NaCaVO4 [Cmcm, No. 63] was studied in r2SCAN, where its C11 equals 147 GPa, its C12 equals 29.3 GPa, its C13 equals 54.0 GPa, its C22 equals 146 GPa, its C23 equals 58.3 GPa and its C33 equals 145 GPa.
Within r2SCAN, CaMg2Ga2 [I4/mmm] (remark: elastically unstable) is found to have a C11 of 48.8 GPa, a C12 of 53.6 GPa, a C13 of 34.5 GPa, a C33 of 90.9 GPa, a C44 of 35.8 GPa and a C66 of 35.4 GPa.
C5H11Cl2O3V [P-1] was studied in r2SCAN+rVV10, where its C44 equals 8.0 GPa, its C55 equals 10.9 GPa, its C66 equals 6.9 GPa, its C14 equals -0.8 GPa, its C15 equals -1.6 GPa and its C16 equals -1.7 GPa.
SrIrCu2 [R-3m, No. 166] was studied in r2SCAN, where its C11 equals 209 GPa, its C12 equals 97.2 GPa, its C13 equals 22.5 GPa, its C33 equals 113 GPa, its C44 equals 12.9 GPa and its C14 equals 10.9 GPa.